Calculated properties

Task: estimate the r²SCAN result for orthorhombic lanthanum tantalum oxynitride (LaTaON₂) (No. 26).
Answer: mean on site force constant (La) 148 N/m, mean on site force constant (Ta) 409 N/m, mean on site force constant (O) 178 N/m and mean on site force constant (N) 224 N/m

Task: estimate the r2SCAN+U result for orthorhombic Na₂Li₃FeO₄ (No. 58).
Answer: bulk modulus 75 GPa

Task: estimate the r2SCAN with HSE06 band edges result for S substituting for F in orthorhombic platinum tetrafluoride (PtF₄) (No. 43) (16b (0.12 0.09 0.26), allowed μi giving the lowest defect E_form).
Answer: formation energy with Fermi level at valence band top (charge 0) 2.65 eV

Q: What does r²SCAN give for tetragonal CaHfZrIr₂ (No. 119)?
A: The absorption of a small sphere in water (400 to 700 nm) is 15 μm²/μm³ and the absorption of a small sphere in water (700 to 1350 nm) is 7.7 μm²/μm³.